DFT results

Formula, Symmetry, Theory, Other spins edge below the valence band top [eV], Other spins edge above the conduction band bottom [eV]
Mg2MoNb2O8, C2/c, r²SCAN+U, 1.81, 0.12
Fr2PuO2Br4, P21/c, r²SCAN+U, 0.01, 0.38
C14H14CuN2O6, P-1, r²SCAN+rVV10, 0.38, 0.94
hexagonal lutetium manganite, P63cm, r²SCAN+U, 0.47, 0.61
CrMoO4, Cmmm, r²SCAN+U, 1.27, 1.23
BMnO4Pb, Pnma, r²SCAN+U, 1.43, 1.17
F11Fe10O9, Pm, r²SCAN+U, 0.88, 0.03
Cl6Li2Pu, P42/mnm, r²SCAN+U, 0.04, 1.05
FeO8P2V, P1, r²SCAN+U, 0.64, 0.01
AlO3V, Pnma, r²SCAN+U, 1.62, 1.18
Cs2I5LiPu, Cmc21, r²SCAN+U, 3.02, 0.72
AmBa2CaO6, P21/c, DFT (r2SCAN), 0.76, 1.47
AmCl3·6H2O, P2/c, r²SCAN+rVV10, 1.86, 2.60
Ir5O15Sr6, R32, DFT (r2SCAN), 0.02, 0.25
F5OV2, Pc, r²SCAN+U, 2.78, 1.11